Simulation summary

HfNI (space group Pmmn) was studied in r2SCAN+D4, where its unit-cell volume equals 144.8 Å³, its number of atoms in the cell equals 6 and its volume per atom equals 24.14 Å³.
SnSc$_{2}$Te$_{4}$ (space group F222, #22) was studied in SevenNet-l3i5 (machine-learned potential), where its unit-cell volume (28 atoms) equals 889.9 Å³ and its volume per atom equals 31.78 Å³.
Within PBEsol, FeNi$_{4}$Zn$_{2}$Sn (space group P4/mmm, #123) (remark: not the ground state) is found to have a unit-cell volume (Z = 1) of 98.36 Å³.
Within r2SCAN, thiospinel Ni$_{2}$CoS$_{4}$ (space group Fd$\bar{3}$m, #227) is found to have a unit-cell volume of 858.5 Å³ and a number of formula units Z of 8.
Within PBEsol, MnRuBi$_{4}$ (space group P2/m, #10) is found to have a unit-cell volume of 143.0 Å³ and a number of formula units Z of 1.
Within PBEsol, Ca$_{2}$BaTe$_{3}$ (space group P$\bar{3}$m1, #164) is found to have a unit-cell volume of 207.9 Å³, a number of atoms in the cell of 6 and a volume per atom of 34.64 Å³.
Within r2SCAN, CsK$_{5}$H$_{4}$F$_{2}$ (space group C2/m, #12) is found to have a unit-cell volume of 538.1 Å³ and a number of formula units Z of 2.
HfTi$_{2}$N$_{4}$ (space group Pnma, #62) was studied in r2SCAN, where its unit-cell volume equals 286.2 Å³ and its number of atoms in the cell equals 28.